Simulation summary

- La5Pb4 [Pnma]: DFT (r2SCAN) net spin moment μS from a spin-orbit calculation 0.67 μB per formula unit
- Ba8PdSn2 [C2/m]: DFT (r2SCAN) net spin moment μS from a spin-orbit calculation 0.96 μB per formula unit